| formula | space group | functional | cell volume V [Å³] | number of formula units Z |
|---|---|---|---|---|
| CsLiCu2Br4 | I222 | vdW-DF3-opt1 | 475.4 | 2 |